According to DFT (PBEsol), ScCuRhSi<sub>2</sub> in I-4m2 has a cell volume V of 147.1 Å³, a number of atoms in the cell of 10 and a volume per atom of 14.71 Å³.

According to DFT (PBEsol), TaCo4Al5 in P4/mmm has a conventional cell volume (Z = 1) of 122.4 Å³.

At the r²SCAN+U level, Ni2InSbO6 in R3 shows a unit cell volume (hexagonal axes, Z = 3) of 333.0 Å³ and a volume per atom of 11.10 Å³.

According to r2SCAN meta-GGA, BaAu<sub>5</sub> in P6/mmm has a cell volume V (6 atoms) of 133.5 Å³ and a volume per atom of 22.25 Å³.

According to PBE+U, Rb<sub>2</sub>MnO<sub>3</sub> in C2/c has a conventional cell volume of 441.6 Å³ and a number of atoms in the cell of 24.

According to DFT (PBEsol), MoSi2-type FeAl2 in I4/mmm has a volume of the unit cell of 74.86 Å³, a number of formula units Z of 2 and a volume per atom of 12.48 Å³.

At the r²SCAN+rVV10 level, MnGe<sub>3</sub>Se<sub>4</sub> in R3m shows a cell volume (hexagonal axes, 24 atoms) of 520.3 Å³.

At the r²SCANh level, SrCu16Be7SnSi7Te32 in P-42m shows a cell volume (64 atoms) of 1663 Å³.